Simulation summary

orthorhombic perovskite ZnGeO3 was studied in r2SCAN, where its maximum phonon wavenumber equals 781 cm⁻¹, its ω_LO,max at Γ equals 781 cm⁻¹, its phonon band centre equals 376 cm⁻¹, its Debye characteristic temperature from the first moment of the phonon spectrum equals 721 K, its largest gap in the phonon spectrum equals 0 cm⁻¹ and its vibrational zero-point energy equals 69.9 meV/atom.

Ti3P-type Ta3Si was studied in r2SCAN, where its maximum phonon wavenumber equals 431 cm⁻¹, its phonon band centre equals 196 cm⁻¹, its Debye characteristic temperature from the first moment of the phonon spectrum equals 377 K, its largest gap in the phonon spectrum equals 156 cm⁻¹, its vibrational zero-point energy equals 36.5 meV/atom and its specific heat c_v at 298 K equals 0.159 kJ/(kg K).

Within r2SCAN+U, inverse spinel NiGa2O4 [Imma] is found to have a maximum phonon wavenumber of 727 cm⁻¹, a phonon band centre of 382 cm⁻¹, a Debye characteristic temperature from the first moment of the phonon spectrum of 733 K, a largest gap in the phonon spectrum of 0 cm⁻¹, a vibrational zero-point energy of 71.0 meV/atom and a specific heat c_v at 298 K of 0.496 kJ/(kg K).

Al(OH)2I·2H2O [C2/c] was studied in r2SCAN+rVV10, where its maximum phonon wavenumber equals 3748 cm⁻¹, its ω_LO,max at Γ equals 3748 cm⁻¹, its phonon band centre equals 1004 cm⁻¹, its Debye characteristic temperature from the first moment of the phonon spectrum equals 1925 K, its largest gap in the phonon spectrum equals 1746 cm⁻¹ and its vibrational zero-point energy equals 186.6 meV/atom.

Zn5In2S8 [I-4m2] was studied in r2SCAN, where its maximum phonon wavenumber equals 358 cm⁻¹, its ω_LO,max at Γ equals 355 cm⁻¹, its phonon band centre equals 205 cm⁻¹, its Debye characteristic temperature from the first moment of the phonon spectrum equals 394 K, its largest gap in the phonon spectrum equals 61 cm⁻¹ and its vibrational zero-point energy equals 38.2 meV/atom.

Within r2SCAN+U, CoFeO(PO4) [Pnma] is found to have a maximum phonon wavenumber of 1175 cm⁻¹, an ω_LO,max at Γ of 1175 cm⁻¹, a phonon band centre of 448 cm⁻¹, a Debye characteristic temperature from the first moment of the phonon spectrum of 860 K, a largest gap in the phonon spectrum of 304 cm⁻¹ and a vibrational zero-point energy of 83.4 meV/atom.

RbV(HPO3)2 [Cmc21] was studied in r2SCAN+U, where its maximum phonon wavenumber equals 2556 cm⁻¹, its phonon band centre equals 615 cm⁻¹, its Debye characteristic temperature from the first moment of the phonon spectrum equals 1179 K, its largest gap in the phonon spectrum equals 1259 cm⁻¹, its vibrational zero-point energy equals 114.3 meV/atom and its specific heat c_v at 298 K equals 0.612 kJ/(kg K).

Mn3TeO6 [R-3] was studied in r2SCAN+U, where its maximum phonon wavenumber equals 714 cm⁻¹, its ω_LO,max at Γ equals 711 cm⁻¹, its phonon band centre equals 339 cm⁻¹, its Debye characteristic temperature from the first moment of the phonon spectrum equals 651 K, its largest gap in the phonon spectrum equals 94 cm⁻¹ and its vibrational zero-point energy equals 63.1 meV/atom.

Within r2SCAN, K2MoO4 [C2/m] is found to have a maximum phonon wavenumber of 913 cm⁻¹, an ω_LO,max at Γ of 912 cm⁻¹, a phonon band centre of 309 cm⁻¹, a Debye characteristic temperature from the first moment of the phonon spectrum of 592 K, a largest gap in the phonon spectrum of 449 cm⁻¹ and a vibrational zero-point energy of 57.4 meV/atom.

Within r2SCAN, U2OsAl3 [P63/mmc] is found to have a maximum phonon wavenumber of 427 cm⁻¹, a phonon band centre of 189 cm⁻¹, a Debye characteristic temperature from the first moment of the phonon spectrum of 362 K, a largest gap in the phonon spectrum of 41 cm⁻¹, a vibrational zero-point energy of 35.1 meV/atom and a specific heat c_v at 298 K of 0.184 kJ/(kg K).

Within r2SCAN, CaLaIrO6 [P-31c] (remark: has imaginary modes; may be too low, without LO-TO splitting) is found to have a maximum phonon wavenumber of 752 cm⁻¹.

Within r2SCAN+U, Ni2PdF8 [C2/m] is found to have a maximum phonon wavenumber of 649 cm⁻¹, an ω_LO,max at Γ of 649 cm⁻¹, a phonon band centre of 303 cm⁻¹, a Debye characteristic temperature from the first moment of the phonon spectrum of 581 K, a largest gap in the phonon spectrum of 70 cm⁻¹ and a vibrational zero-point energy of 56.3 meV/atom.